Calculated properties

DFT (r2SCAN) gives Ag3(SO4)F (space group P-43m, No. 215) a vibrational entropy (50 K) of 61.2 J/(mol K), a vibrational entropy (100 K) of 127.8 J/(mol K), a vibrational entropy (200 K) of 222.3 J/(mol K), a vibrational entropy (298 K) of 288.0 J/(mol K), a vibrational entropy (600 K) of 421.2 J/(mol K) and a vibrational entropy (1000 K) of 529.2 J/(mol K).

DFT (r2SCAN) predicts that Mg2Co3P (space group P63/mmc, No. 194) has an energy above hull of 71 meV/atom, a cohesive energy of 3.77 eV/atom, a states at Fermi level of 0.37 per eV per atom, an unenhanced Sommerfeld coefficient of 5.28 mJ/(mol K²) and a density of 5.48 g/cm³.

r2SCAN+rVV10 gives CsTlPbBi2 (space group I-4m2, No. 119) an energy above hull of 0.0 meV/atom, a cohesive energy of 2.54 eV/atom, a states at Fermi level of 0.29 per eV per atom, an unenhanced Sommerfeld coefficient of 3.40 mJ/(mol K²), a density of 8.18 g/cm³ and a formation energy with spin-orbit coupling of -0.288 eV/atom.

r2SCAN+U+rVV10 gives NiHfCl6 (space group P-31c, No. 163) an isochoric heat capacity (50 K) of 57.6 J/(mol K), an isochoric heat capacity (100 K) of 119.2 J/(mol K), an isochoric heat capacity (200 K) of 169.6 J/(mol K), an isochoric heat capacity (298 K) of 184.8 J/(mol K), an isochoric heat capacity (600 K) of 196.0 J/(mol K) and an isochoric heat capacity (1000 K) of 198.4 J/(mol K).

DFT (r2SCAN) gives ordered Sr0.25Ca0.75S (space group Cmmm, No. 65) an isochoric heat capacity (50 K) of 9.4 J/(mol K), an isochoric heat capacity (100 K) of 28.2 J/(mol K), an isochoric heat capacity (200 K) of 42.4 J/(mol K), an isochoric heat capacity (298 K) of 46.4 J/(mol K), an isochoric heat capacity (600 K) of 49.0 J/(mol K) and an isochoric heat capacity (1000 K) of 49.6 J/(mol K).

DFT (PBEsol) gives SrPbSn2O6 (space group Imm2, No. 44) a lowest optical phonon at the zone centre (negative if imaginary) of 50.28 cm⁻¹, a mean electronic relative permittivity of 5.327, a mean linear thermal expansion coefficient at 300 K of 8.728 10⁻⁶/K, a mean Grüneisen parameter at 300 K of 1.549, a heat capacity at constant pressure at 300 K of 210.1 J/(mol K) and an entropy at 298.15 K of 257.7 J/(mol K).

DFT (r2SCAN) gives Ga-doped Ni3In (Ga on 1/6 In sites) a volume change on forming from the elements of -12.4 %, a heat of formation of -0.0819 eV/atom and an energy above competing phases of 0.057 eV/atom.

r2SCAN+rVV10 gives ilmenite-type TiSnO3 (space group R-3, No. 148) an isochoric heat capacity (50 K) of 17.5 J/(mol K), an isochoric heat capacity (100 K) of 41.0 J/(mol K), an isochoric heat capacity (200 K) of 77.0 J/(mol K), an isochoric heat capacity (298 K) of 97.0 J/(mol K), an isochoric heat capacity (600 K) of 116.0 J/(mol K) and an isochoric heat capacity (1000 K) of 121.5 J/(mol K).